Simulation summary

ZrTiGe2N5 (space group P21/m) was studied in r²SCAN, where its total spin moment equals 0.00 μB/formula unit. Eu₄Sb₂O (space group I4/mmm) was studied in r²SCAN+rVV10, where its total magnetic moment equals 28.0 μB per formula unit. Si₇B (space group I4̄2m) was studied in GGA-PBE, where its total magnetic moment equals 0.00 μB per formula unit. Within r²SCAN, KTaSe3 (space group R3m) is found to have a magnetic moment of 0.00 μB/formula unit.